BaCaGa4O8 [P-31m, no. 162] | DFT-r2SCAN | electron mass (in the ab plane) 0.35 m_e | electron mass (along c) 0.40 m_e
AgCrHfS4 [P2, no. 3] | DFT-r2SCAN | electron mass (at 15° from a) 0.90 m_e | electron mass (along b) 1.1 m_e | electron mass (at 15° from the normal to the ab plane) 2.2 m_e
PbCdGe2Cl8 [P-1, no. 2] | r²SCAN+rVV10 | electron mass (at 9° from [1−10]) 0.40 m_e | electron mass (at 14° from [111]) 1.2 m_e | electron mass (at 7° from [11−1]) 1.6 m_e
β-zinc(II) oxalate | DFT-r2SCAN | electron mass (at 12° from c) 2.0 m_e | electron mass (along b) 3.0 m_e | electron mass (at 12° from the normal to the bc plane) 6.5 m_e
Sr2CaIrO6 [I4/m] | DFT-r2SCAN | electron mass (in the ab plane) 0.56 m_e
Bi2OSe2 [Ibam, no. 72] | DFT-r2SCAN | electron mass (along a) 0.19 m_e | electron mass (along b) 0.53 m_e | electron mass (along c) 0.53 m_e
RbKAgP [P2_1/m, no. 11] | r²SCAN+rVV10 | electron mass (along b) 0.20 m_e | electron mass (at 17° from [10−1]) 0.66 m_e | electron mass (at 15° from [101]) 0.88 m_e
Ba3ScP3 [Pnma, no. 62] | r²SCAN+rVV10 | electron mass (along b) 0.90 m_e | electron mass (along a) 1.1 m_e | electron mass (along c) 1.7 m_e